Calculated properties

[r2SCAN, without spin-orbit coupling, over all directions] AgAl3AsPS2 (Pmc2_1): effective mass of electrons = 0.46 m_e
[r2SCAN+rVV10] Rb2MnSe2S (P-1): effective mass of electrons = 9.50 m_e
[r2SCAN+D3(BJ)] La2GeBr2 (R-3m), using the La2SnBr2 cell parameters: effective mass of electrons = 0.56 m_e
[r2SCAN+rVV10] YAlSe3 (Pm): effective mass of electrons = 0.50 m_e
[r2SCAN+rVV10] KNdSiSe4 (P2_1): effective mass of electrons = 1.20 m_e
[r2SCAN+rVV10] C14H19BrO4 (P2_1): effective mass of electrons = 5.90 m_e
[HLE17] W3MoS7O (Pm): effective mass of electrons = 0.77 m_e
[r2SCAN+rVV10] TlSrSbI6 (P312): effective mass of electrons = 0.68 m_e
[r2SCAN+rVV10] Cs3NaIn2Br6 (C2/m): effective mass of electrons = 0.65 m_e
[r2SCAN+rVV10] SnHPO4 (P2_1/c): effective mass of electrons = 0.78 m_e
[DFT (r2SCAN)] SrNa2SiS3Se (Cm): effective mass of electrons = 0.53 m_e
[r2SCAN+rVV10] C14H10IN (Cc): effective mass of electrons = 6.90 m_e
[DFT (r2SCAN)] Cs3NaPb4 (Cmcm): effective mass of electrons = 0.45 m_e
[DFT (r2SCAN)] Cs4GeO4 (P-1): effective mass of electrons = 0.61 m_e
[vdW-DF-cx] C34H16 (P21/c), -2.25% biaxial strain in the (001) plane: effective mass of electrons = 1.34 m_e
[DFT (r2SCAN)] Fr3Rb2AgSbP (R3m): effective mass of electrons = 0.17 m_e
[r2SCAN, without spin-orbit coupling, over all directions] MgSnAsP (I2_12_12_1): effective mass of electrons = 0.14 m_e
[DFT (r2SCAN)] LuOsH5 (Cmcm): effective mass of electrons = 0.68 m_e
[DFT (r2SCAN)] Ti2Pt2InSb (I-42d) (remark: doubtful): effective mass of electrons = 0.73 m_e
[r2SCAN+U] Cs2AgCeCl6 (Fm-3m): effective mass of electrons = 16.00 m_e
[r2SCAN+rVV10] Hg2O(NO3) (P2_1/c): effective mass of electrons = 0.77 m_e
[rev-vdW-DF2] Pt2TeSCl4 (P1): effective mass of electrons = 0.81 m_e
[r2SCAN+U] CaLaAgFeO6 (Pc): effective mass of electrons = 2.30 m_e
[DFT (r2SCAN)] MgZn3STe3 (Pm): effective mass of electrons = 0.17 m_e
[r2SCAN+rVV10] PbIn2NpCl8 (P2/m): effective mass of electrons = 11.00 m_e
[DFT (r2SCAN)] NaCuZrS3 (Cmcm): effective mass of electrons = 0.82 m_e
[DFT (PBEsol)] Ca3SnGe2Te6 (P1) (remark: doubtful): effective mass of electrons = 0.19 m_e
[DFT (r2SCAN)] CaSnGe2O6 (C2/c): effective mass of electrons = 1.10 m_e
[r2SCAN+rVV10] SrLaBi2S6 (P2_1/c): effective mass of electrons = 0.51 m_e
[DFT (PBEsol)] MgK2ZnH2F4 (I4/mmm): effective mass of electrons = 0.68 m_e
[TASK] ZrFe2Ge (Fm-3m) (remark: doubtful): effective mass of electrons = 1.00 m_e
[r2SCAN+rVV10] Cs2Sc2ZrS6 (C2/m): effective mass of electrons = 0.78 m_e